We ran r2SCAN+rVV10 on C12H11CdN5O6 (space group P-1, No. 2) and found that its field gradient Vzz (Cd) is -6.23 ×10²¹ V/m² and its field gradient's asymmetry (Cd) is 0.22. When SnGe4C (space group I-4m2, No. 119) is calculated with r²SCAN, the lattice constant a is 3.845 Å, the lattice constant c is 16.73 Å, the density is 5.657 g/cm³, the mean distance to the nearest neighbour is 2.323 Å, the shortest distance from Sn to its first shell of neighbours is 2.558 Å and the longest distance from Sn to its first shell of neighbours is 2.558 Å. When Cs2NbCl5F (space group I4mm, No. 107) is calculated with r2SCAN+rVV10, the electron density of states mass is 5.0 m_e, the effective density of conduction states at 300 K is 2.8e+20 per cm³, the distance to the next conduction band of its spin is 0.01 eV, the hole mass is 35 m_e, the hole density of states mass is 11 m_e and the effective density of valence states at 300 K is 9.3e+20 per cm³. We ran r²SCAN on LaIr2Zn9 (space group I41/amd, No. 141) and found that its formation energy is -0.36 eV/atom. When the point defect Zn_{Sn} in pyrite-type SnO2 (sublattice concentration 1/16) is calculated with r²SCAN, the calculated widest gap near the Fermi level is 1.475 eV and the calculated gap between filled and empty levels is 0.000 eV. Experimentally, undoped SnO2 (phase not stated) has a band gap of 3.6 eV (macroscopic bulk). When electrons as charge carriers in TaMnCoAl (space group F-43m, No. 216) is calculated with r2SCAN with spin–orbit coupling (remark: The undoped crystal's own electrons and holes change the coefficient by 10 μV/K or more up to 10¹⁹ per cm³ at 600 K and up to 10²⁰ at 900 K, and the second set's often at heavier doping and lower temperature too. Those values, of which some even have their sign reversed, hang on the gap, and on giving electrons and holes the same relaxation time. HSE06 gives these bands a gap of 1.33 eV), the Seebeck coefficient at 900 K (doping 1e+18 per cm³) is 23 μV/K, the Seebeck coefficient at 900 K (doping 1e+19 per cm³) is -8 μV/K, the Seebeck coefficient at 900 K (doping 1e+20 per cm³) is -252 μV/K and the Seebeck coefficient at 900 K (doping 1e+21 per cm³) is -285 μV/K. When Ba2ScZrSe6 (space group Fm-3m, No. 225) is calculated with r2SCAN+rVV10, the interband ε2 (0.5 eV) is 4.7, the interband ε2 (0.75 eV) is 1.1, the interband ε2 (1 eV) is 0.35, the interband ε2 (1.25 eV) is 0.34, the interband ε2 (1.5 eV) is 1.7 and the interband ε2 (2 eV) is 5.2. When the point defect F_{O} in Li3NbO4 (space group P2/c, No. 13) (at (x, y, z) = (0.26, 0.14, 0.02), Wyckoff 4g) is calculated with r2SCAN with HSE06 band edges, the unpaired electrons (charge +1) is 0.00, the unpaired electrons (charge 0) is 1 and the unpaired electrons (charge -1) is 0.00. We ran r2SCAN+U on Cs2WBrF6 (space group C2/m, No. 12) and found that its mean electron effective mass is 39.00 m_e. We ran r2SCAN+U on Li4FeVTe2O12 (space group P1) and found that its electrons per atom (filled shells, Te 5p) is 1.2, its band centre from the valence band top (filled shells, Te 5p) is -5.62 eV, its electrons per atom (filled shells, O 2p) is 5.1 and its band centre from the valence band top (filled shells, O 2p) is -2.58 eV. When C4H4Mn3O10P2 (space group P-1, No. 2) is calculated with r2SCAN+U+rVV10, the energy above hull is 130 meV/atom and the density is 2.97 g/cm³. When KBa4Np3O12 (space group R-3, No. 148) is calculated with r2SCAN+U, the electrons per atom (filled shells, Np 5f) is 3.7, the band centre from the valence band top (filled shells, Np 5f) is -1.77 eV, the electrons per atom (filled shells, O 2p) is 4.8 and the band centre from the valence band top (filled shells, O 2p) is -3.19 eV. When Ga5AlN6 (space group Cmmm, No. 65) (under biaxial strain of +2% in the (001) plane, other dimensions fixed) is calculated with r²SCAN, the lowest optical phonon at the zone centre (negative if imaginary) is 134.3 cm⁻¹, the mean electronic relative permittivity is 7.144 and the long-wavelength refractive index (mean over directions) is 2.673. We ran r²SCAN on La4PtGa3 (space group Pmm2, No. 25) and found that its shear modulus is 18.1 GPa, its Young's modulus is 49.0 GPa, its Poisson ratio is 0.36, its density is 7.33 g/cm³, its hydrostatic bulk modulus is 56.9 GPa and its universal anisotropy index is 0.96. We ran r2SCAN with HSE06 band edges on the point defect Cr_{As} in BaAs2O6 (space group C2/c, No. 15) (atomic position 4e: 0, 0.69, 0.25) and found that its zero phonon line (hole capture at charge -1) is 3.24 eV, its relaxation energy (hole capture at charge -1) is 1.84 eV, its mean phonon energy (hole capture at charge -1) is 45 meV, its classical barrier to nonradiative capture (hole capture at charge -1) is 0.26 eV, its emission peak if radiative (hole capture at charge -1) is 1.40 eV and its emission width at 300 K (hole capture at charge -1) is 0.81 eV. When AgMnTe2 (space group Ibam, No. 72) is calculated with r2SCAN+rVV10, the mean Bader charge (Ag) is 0.08 e, the mean Bader charge (Mn) is 0.86 e and the mean Bader charge (Te) is -0.47 e.